When tetragonal SrCoRuP2 (space group I-4m2) is calculated with r²SCAN, the unscreened Drude ħω_p is 3.47 eV, the minimum Drude plasma frequency over polarization directions is 2.21 eV, the lowest plasmon energy is 17.30 eV, the solar absorptance α_s (opaque) is 52 %, the luminous transmittance T_lum for a 10 nm thin film is 33 % and the hyperbolic window width is 0.00 eV. When cubic Dy4Sb3 (space group I-43d) is calculated with r2SCAN+rVV10, the unscreened Drude ħω_p is 2.38 eV, the lowest plasmon energy is 15.46 eV, the solar absorptance α_s (opaque) is 54 %, the luminous transmittance T_lum for a 10 nm thin film is 43 % and the average interband contribution to Im(ε) in the 800–2500 nm range is 21. When orthorhombic Sr2AuSi3 (space group Fmmm) is calculated with r²SCAN, the unscreened Drude ħω_p is 1.75 eV, the minimum Drude plasma frequency over polarization directions is 1.37 eV, the lowest plasmon energy is 13.03 eV, the solar absorptance α_s (opaque) is 59 %, the luminous transmittance T_lum for a 10 nm thin film is 26 % and the hyperbolic window width is 0.00 eV. When orthorhombic SrAu2In5 (space group Immm) is calculated with r²SCAN, the unscreened Drude ħω_p is 4.88 eV, the minimum Drude plasma frequency over polarization directions is 4.46 eV, the lowest plasmon energy is 11.01 eV, the plasmonic figure of merit −ε′/ε″ at 633 nm is 0.61, the solar absorptance α_s (opaque) is 29 % and the luminous transmittance T_lum for a 10 nm thin film is 16 %. We ran r²SCAN on tetragonal Sc2MgFe (space group P4/mmm) and found that its unscreened Drude ħω_p is 3.88 eV, its minimum Drude plasma frequency over polarization directions is 3.21 eV, its lowest plasmon energy is 12.64 eV, its plasmonic figure of merit −ε′/ε″ at 633 nm is 0.03, its solar absorptance α_s (opaque) is 42 % and its luminous transmittance T_lum for a 10 nm thin film is 25 %. When Mg14ZrCu (space group P-6m2) is calculated with r²SCAN, the unscreened Drude ħω_p is 4.01 eV, the minimum Drude plasma frequency over polarization directions is 3.00 eV, the lowest plasmon energy is 11.50 eV, the plasmonic figure of merit −ε′/ε″ at 633 nm is 1.2, the solar absorptance α_s (opaque) is 22 % and the luminous transmittance T_lum for a 10 nm thin film is 21 %. When rhombohedral Mg6RhGa12 (space group R-3) is calculated with r²SCAN, the unscreened Drude ħω_p is 4.43 eV, the minimum Drude plasma frequency over polarization directions is 4.38 eV, the lowest plasmon energy is 13.83 eV, the plasmonic figure of merit −ε′/ε″ at 633 nm is 0.80, the solar absorptance α_s (opaque) is 21 % and the luminous transmittance T_lum for a 10 nm thin film is 13 %.